Ca4AsPO in I4mm, holes | HSE06 + SOC | peak τ-scaled power factor σS²/τ at room temperature 7.2 ×10¹⁰ W/(m K² s) | peak τ-scaled power factor σS²/τ at 600 K 24 ×10¹⁰ W/(m K² s) | peak τ-scaled power factor σS²/τ at 900 K 41 ×10¹⁰ W/(m K² s)
Ti4GaC2P in P-6m2 | DFT-r2SCAN | stiffness coefficient c11 308 GPa | stiffness coefficient c12 83.2 GPa | stiffness coefficient c13 99.9 GPa | stiffness coefficient c33 303 GPa | stiffness coefficient c44 132 GPa
Mg2Nb2Zr in I4/mmm, lattice parameters set to Mg2Hf2Zr values | PET-OMAD-S (machine-learned potential) | lowest ω_opt(Γ) (< 0 if imaginary) 59.87 cm⁻¹
Pd14AuSn in Amm2 | DFT-r2SCAN | partial DOS of Pd 4d states at EF per eV and Pd atom 1.24 | partial DOS of Au 5d states at EF per eV and Au atom 0.18 | partial DOS of Sn 5s states at EF per eV and Sn atom 0.12 | partial DOS of Sn 5p states at EF per eV and Sn atom 0.26
Ba2NdBiO6 in C2/m, holes | r2SCAN + SOC | thermopower S with 1e+18 carriers/cm³ at 600 K 840 μV K⁻¹ | thermopower S with 1e+19 carriers/cm³ at 600 K 642 μV K⁻¹ | thermopower S with 1e+20 carriers/cm³ at 600 K 444 μV K⁻¹ | thermopower S with 1e+21 carriers/cm³ at 600 K 249 μV K⁻¹
perovskite ScRhO3 | DFT-r2SCAN | splitting of the top two valence bands 0.00 eV
AgGaAt4 in I-4 | DFT-HSE06 | calculated minimum direct energy gap 2.27 eV | calculated fundamental gap including spin–orbit effects 1.32 eV | calculated Eg^dir (with SOC) 1.32 eV
TaCoIr in P63/mmc | DFT-r2SCAN | partial DOS of Ta 5d states at EF per eV and Ta atom 0.32 | partial DOS of Co 3d states at EF per eV and Co atom 0.75 | partial DOS of Ir 5d states at EF per eV and Ir atom 0.50
cubic CdF2(111)/monoclinic LuNbO4(22-1) interface | r2SCAN+rVV10 with HSE06 band edges | valence band discontinuity ΔEv (positive if higher in the film) -2.14 eV | conduction band discontinuity ΔEc (positive if higher in the film) -2.12 eV
Mg2Rh3Sn in Cmmm | DFT-r2SCAN | EFG tensor eigenvalue Vzz for Mg -0.21 ×10²¹ V/m² | quadrupole asymmetry parameter for magnesium 0.88 | unsigned quadrupole coupling constant (QCC) of Mg 1.02 MHz | highest-frequency Mg NQR line 0.276 MHz | EFG tensor eigenvalue Vzz for Sn 6.58 ×10²¹ V/m² | quadrupole asymmetry parameter for tin 0.47
V3Cu4 in P6/mmm | DFT-r2SCAN | phonon-limited in-plane resistivity ρab at room temperature 39.58 μΩ-cm | phonon-limited resistivity along the c axis at room temperature 55.58 μΩ-cm | e-ph coupling constant 1.007 | electronic mean free path at room temperature 3.259 nm
Ag4CuCl5 in R3m | DFT-HSE06 | calculated bandgap 1.83 eV
V4MoRu in P4/mmm | DFT-r2SCAN | enthalpy of formation -0.27 eV atom⁻¹
Ba3Ta6Si4O26 in P-62m | DFT-r2SCAN | r.m.s. amplitude of thermal vibration of Ba along the c-axis at T = 298 K 0.086 Å | √⟨u_⊥c²⟩ of Ba at 298 K 0.090 Å | r.m.s. amplitude of thermal vibration of Ta along the c-axis at T = 298 K 0.069 Å | √⟨u_⊥c²⟩ of Ta at 298 K 0.058 Å | r.m.s. amplitude of thermal vibration of Si along the c-axis at T = 298 K 0.061 Å | √⟨u_⊥c²⟩ of Si at 298 K 0.060 Å
CaNiAs in P6_3/mmc | DFT-r2SCAN | dip position in the reflection spectrum 560 nm | reflectance at the dip 38 %
Ni2MnIn in Fm-3m | rev-vdW-DF2 | magnetic moment 1.04 Bohr magnetons per atom; vs expt.: saturation moment per atom = 1.11 μB (L21, spontaneous magnetisation at 4.2 or 5 K)